Calculations on monoclinic La2YScBi4 (P2/m, #10) with r²SCAN+rVV10 yield a number of 6s electrons per bismuth atom in filled states of 1.6, a normalized first moment of the occupied Bi 6s projected density of states about E$_F$ of -10.55 eV, a number of 6p electrons per bismuth atom in filled states of 3.8 and a normalized first moment of the occupied Bi 6p projected density of states about E$_F$ of -2.05 eV.
Calculations on AlGeTe$_3$ (P$\bar{3}$1m) with r²SCAN + SOC yield a valence-band spin splitting of 0.00 meV, a valence-band linear Rashba/Dresselhaus spin-splitting coefficient of 0.00 eV Å, a magnitude of the conduction-band spin splitting of 0.00 meV and a spin-splitting coefficient α$_{CB}$ of 0.00 eV Å.
With r²SCAN+rVV10 with HSE06 band edges, we obtain for Fm-3m PbTe(100) on Fm-3m CaO(100) a valence band discontinuity ΔE$_v$ (positive if higher in PbTe) of 1.69 eV.
With r²SCAN+rVV10, we obtain for Y$_2$Te$_2$S (Ibam) (at 300 K) a median free path ℓ of the phonons that carry heat of 9.4 nm, a median velocity of the phonons responsible for heat conduction of 1.8 km/s and a median lifetime of heat-carrying phonons of 5.2 ps.